[PET-OMAD-S (machine-learned potential)] PdAg5Sn2 in #156: unit cell volume = 147.1 Å³, number of atoms in the cell = 8, volume per atom = 18.38 Å³
[r²SCAN+rVV10] ZrHg in #123: unit cell volume (Z = 1) = 42.04 Å³, volume per atom = 21.02 Å³
[DFT-r2SCAN] Co13Ir3 in #123: unit cell volume (Z = 1) = 190.2 Å³, volume per atom = 11.89 Å³
[DFT-HSE06] YScNb2O8 in #3: unit cell volume = 144.8 Å³, number of atoms in the cell = 12, volume per atom = 12.06 Å³
[DFT-r2SCAN] CuNiF8 in #44: unit cell volume (20 atoms) = 218.2 Å³
[DFT-PBEsol] EuNiZnAl2 in I4mm: unit cell volume (10 atoms) = 178.3 Å³
[DFT-HSE06] Hg5Cu3 in #123 (remark: doubtful: it relaxed to a cell whose proportions differ from the given one's by over 8%): unit cell volume (Z = 1) = 145.5 Å³
[mBEEF] ferroelectric LiTaO3 in #161: unit cell volume (hexagonal axes) = 313.3 Å³, number of formula units Z = 6, volume per atom = 10.44 Å³
[DFT-PBEsol] PdNiCuSb in #47: unit cell volume = 56.66 Å³, number of formula units Z = 1, volume per atom = 14.17 Å³
[DFT-r2SCAN] RbTaO2(SeO4) in P21/m: unit cell volume = 302.9 Å³, number of formula units Z = 2
[DFT-PBEsol] RbNaCu2Se2 in #164: unit cell volume (6 atoms) = 134.8 Å³
[MACE-MPA-0 (machine-learned potential)] layered perovskite K2NiF4 (remark: not the ground state): unit cell volume = 221.6 Å³, number of atoms in the cell = 14
[GAM] Cs2CuAuCl6 in #139: unit cell volume = 619.1 Å³, number of formula units Z = 2
[DFT-r2SCAN] TaMoCrC in #129: unit cell volume = 208.2 Å³, number of formula units Z = 4
[optB88-vdW] Ti2ZrC3 in P-3m1: unit cell volume = 67.03 Å³, number of atoms in the cell = 6
[r²SCAN+rVV10] RbYTe2 in #194: unit cell volume (Z = 2) = 294.3 Å³, volume per atom = 36.79 Å³
[DFT (LDA)] HfTi5C3N3 in P4mm: unit cell volume = 118.1 Å³, number of formula units Z = 1
[r²SCAN+rVV10] LiAsF6 in #148: unit cell volume (hexagonal axes) = 263.5 Å³, number of formula units Z = 3
[r²SCAN+SOC] Cu2Ag2Al3 in #1: unit cell volume (7 atoms) = 102.4 Å³
[DFT-r2SCAN] Sc2Fe3Al9 in #15: unit cell volume (56 atoms) = 853.4 Å³
[r²SCAN+U] Ba8Co8O23 in #1: unit cell volume = 535.5 Å³, number of formula units Z = 1
[BEEF-vdW] MgZr4Ag in #123: unit cell volume (Z = 1) = 134.7 Å³
[r²SCAN+U] Li15Mn7SbO24 in #5: unit cell volume = 805.6 Å³, number of atoms in the cell = 94, volume per atom = 8.570 Å³
[SevenNet-0 (machine-learned potential)] CuInSSe in #9: unit cell volume (16 atoms) = 375.7 Å³, volume per atom = 23.48 Å³
[DFT-r2SCAN] Sc4Sn2N3 in P-3m1: unit cell volume (Z = 1) = 140.4 Å³
[DFT-PBEsol] ScGaAlN3 in #156: unit cell volume = 57.92 Å³, number of formula units Z = 1
[MACE-MPA-0 (machine-learned potential)] Bi2In2S5O in #1: unit cell volume (10 atoms) = 238.9 Å³
[PBE+D3(BJ)] K3AuO in Pm-3m: unit cell volume (Z = 1) = 141.7 Å³
[DFT-PBEsol] quartz (SiO2) in #154: unit cell volume (9 atoms) = 115.5 Å³
[DFT-PBEsol] Ta4Ru3 in #191: unit cell volume (7 atoms) = 112.2 Å³
[DFT-r2SCAN] HfZrIr4 in F-43m: unit cell volume = 400.2 Å³, number of formula units Z = 4, volume per atom = 16.68 Å³
[DFT-r2SCAN] ZnNbN in Pmm2: unit cell volume (Z = 25) = 912.8 Å³